First-principles data

Crystal; Symmetry; System; Theory; Result
Cu2PtTe6; P-31m, trigonal; -; HSE; theoretical electronic band gap Eg with SOC included 0.00 eV
Cu14B14PoSe13S14; P1, triclinic; -; r²SCANh; "theoretical electronic band gap Eg with SOC included 2.10 eV; theoretical density 5.18 g/cm3; energy relative to competing phases 41 meV/atom"
AgPb2Nb3O10; Cm; -; HSEsol; "theoretical electronic band gap Eg with SOC included 1.01 eV; theoretical density 7.31 g/cm3"
BaPt3Ge2; C2/m; -; r²SCAN; theoretical electronic band gap Eg with SOC included 0.00 eV
ordered HfAs0.75P0.25; P-3m1, trigonal; -; r²SCAN; theoretical electronic band gap Eg with SOC included 0.00 eV
Ga0.65In0.35TaO4; P2/c, monoclinic; substitutionally disordered alloy; HSE; "theoretical electronic band gap Eg with SOC included 5.23 eV; theoretical direct band gap 5.53 eV; theoretical Eg bowing factor 0.14 eV"
VRh2Au2; I4/mmm, tetragonal; -; r²SCAN; theoretical electronic band gap Eg with SOC included 0.00 eV
WFe2P12; Pbcn, orthorhombic; -; r²SCAN; theoretical electronic band gap Eg with SOC included 0.00 eV
CuAl0.893B0.107Se2; I-42d, tetragonal; substitutionally disordered alloy; HSE; theoretical electronic band gap Eg with SOC included 2.28 eV
BaSr3Mg8N8; P2/m, monoclinic; -; HSE; theoretical electronic band gap Eg with SOC included 2.62 eV
VIr; Cmmm; -; r²SCAN; theoretical electronic band gap Eg with SOC included 0.00 eV
ThCoGe; Cmcm; -; r²SCAN; theoretical electronic band gap Eg with SOC included 0.00 eV
BiP5; P21/m; -; HSE; theoretical electronic band gap Eg with SOC included 0.00 eV
Ta3FeRu2; Cmmm, orthorhombic; -; r²SCAN; theoretical electronic band gap Eg with SOC included 0.00 eV
Ga12TeS11; P31m, trigonal; -; HSE06+D3; "theoretical electronic band gap Eg with SOC included 2.07 eV; theoretical density 4.22 g/cm3; energy relative to competing phases 13 meV/atom"
Na2Tl2Cl7; C2/m, monoclinic; -; r²SCAN+rVV10; theoretical electronic band gap Eg with SOC included 0.00 eV
SnS0.5Se0.5; Pnma, orthorhombic; substitutionally disordered alloy; HSE; "theoretical electronic band gap Eg with SOC included 1.10 eV; theoretical direct band gap 1.37 eV; theoretical Eg bowing factor -0.03 eV"
AsTe; Fm-3m, cubic; -; r²SCAN+rVV10; theoretical electronic band gap Eg with SOC included 0.00 eV
Pt2Au7; P-62m, hexagonal; -; r²SCAN; theoretical electronic band gap Eg with SOC included 0.00 eV
HgNbCl4; P4/mcc; -; HSE; theoretical electronic band gap Eg with SOC included 0.00 eV
Pt2CuGa; Cmmm, orthorhombic; -; r²SCAN; theoretical electronic band gap Eg with SOC included 0.00 eV
Zr4AuAs; P4/mcc, tetragonal; -; r²SCAN; theoretical electronic band gap Eg with SOC included 0.00 eV
Hf2InSb3; P-4m2, tetragonal; -; HSE; theoretical electronic band gap Eg with SOC included 0.00 eV
PdTeS; P3m1; -; HSE; theoretical electronic band gap Eg with SOC included 0.00 eV